Calculated properties

crystal & symmetry & theory & Δn(ω→0) (IPA on HSE06 bands) & zero-frequency refractive index n(0) from HSE06 bands in the IPA \\
\hline
Cs2MnF5 & P4/mmm & HSE06 with independent particles, at long wavelengths & 0.034 & 1.47 \\